Within r2SCAN+U, GaMoO4 [I4_1md, no. 109] is found to have a theoretical min. direct gap of 2.22 eV.